With r2SCAN+rVV10, we obtain for orthorhombic PtPTe (Pbcn) a calculated direct gap E_g^dir of 1.19 eV and a calculated band gap in the presence of spin-orbit coupling of 1.14 eV.
With r2SCAN, from the optical spectrum, we obtain for tetragonal YMn4Ga4Al4 (I4/mmm) a plasma frequency ω_p of the free electrons of 3.71 eV.
With r²SCAN, we obtain for orthorhombic Cu8Au4Ge (Pmm2) an ε″ (interband, 3 eV) of 7.7 and an ε″ (interband, 5 eV) of 5.1.
With r²SCAN, we obtain for Ca2Zn4GaAl3 (P-4m2) an occupation n_3p per Al atom of 3.1 and an Al 3p-band center vs. E_F (occupied states) of -2.55 eV.
Calculations on rhombohedral CuIrS2 (R-3m) with r2SCAN shifted to the HSE06 gap yield an ordinary-ray index of refraction at a wavelength of 589 nm of 3.47 and a refractive index n_c at 589 nm of 3.56.
Calculations on trigonal PbSi5C3Ge3 (P3m1) with r²SCAN yield a density of states within about 0.4 eV of the Fermi energy of 0.184 states/eV per atom.
With r2SCAN+U+rVV10, we obtain for trigonal TlBiVI6 (P312) a calculated energy gap of 2.22 eV.
With r2SCAN+rVV10, we obtain for Ba3ThTe7 (Imm2) an E above hull of 27 meV per atom, an E_coh per atom of 4.34 eV atom⁻¹, a calculated density of 6.05 g/cm³ and an E_form (SOC) of -1.555 eV atom⁻¹.